Computed values

[r2SCAN+rVV10] AgRbS2SeZr (P2_1/m, monoclinic): phonon free energy Fph(50 K) = 28 meV/atom, phonon free energy Fph(100 K) = 23 meV/atom, phonon free energy Fph(200 K) = 1 meV/atom, phonon free energy Fph(298 K) = -33 meV/atom, phonon free energy Fph(600 K) = -178 meV/atom, phonon free energy Fph(1000 K) = -429 meV/atom
[r²SCAN] clinopyroxene ZnSiO3 (C2/c), (100) surface, ending in half a plane of Zn over 2 O, from the bulk band edges: surface IP = 6.51 eV
[r2SCAN+SOC] Al2InP2Sb (P3m1, trigonal), (11-20) surface plane, thickness t = 4.1 Å: calculated Eg (direct) = 2.098 eV
[PBEsol] AgF6Re (R-3, rhombohedral): enthalpy of formation = -1.83 eV atom⁻¹
[the RPA on the bulk modulus (on r2SCAN's orbitals)] Ge2HfZn (P4/nmm, tetragonal): B_RPA = 113.9 GPa
[r²SCAN] In8NiY2 (P4/mmm, tetragonal): per-atom electron population of the occupied In(5p) states = 2.0, occupied In 5p band centre relative to EF = -3.37 eV
[r²SCAN] Ga2IrLa (P2_1/m, monoclinic): per-atom electron population of the occupied La(5d) states = 2.1, occupied La 5d band centre relative to EF = -2.81 eV, per-atom electron population of the occupied La(4f) states = 0.2, occupied La 4f band centre relative to EF = -1.84 eV, per-atom electron population of the occupied Ir(5d) states = 8.0, occupied Ir 5d band centre relative to EF = -2.82 eV
[r²SCAN] FePdPtRh (I-4m2, tetragonal): interband part of Im ε(ω) at a photon energy of 0.5 eV = 55, interband part of Im ε(ω) at a photon energy of 0.75 eV = 46, interband part of Im ε(ω) at a photon energy of 1 eV = 47, interband part of Im ε(ω) at a photon energy of 1.25 eV = 46, interband part of Im ε(ω) at a photon energy of 1.5 eV = 46, interband part of Im ε(ω) at a photon energy of 2 eV = 34